Computed values

r2SCAN gives a (010)-oriented surface of Ba2Cu3P4 (barium copper phosphide) (No. 72) (terminated by a half-occupied layer of Cu over Ba) a displacement of surface copper atoms away from the middle of the slab of -0.54 Å.
r2SCAN+rVV10 predicts that a (130)-oriented surface of BaYAgSe3 (barium yttrium silver selenide) (No. 63) (terminated by Ag over BaSe) has a displacement of surface silver atoms away from the middle of the slab of -0.28 Å.
r2SCAN gives a (11-20)-oriented surface of Cu3VTe3Se (No. 160) (terminated by a half-occupied layer of Cu2Te2 over CuVTeSe) a displacement of surface copper atoms away from the middle of the slab of -0.42 Å and a displacement of surface tellurium atoms away from the middle of the slab of 0.02 Å.
r2SCAN gives a (10-10)-oriented surface of Zr5Sn3 intermetallic (No. 193) (terminated by Sn over Zr) a displacement of surface tin atoms away from the middle of the slab of 0.06 Å.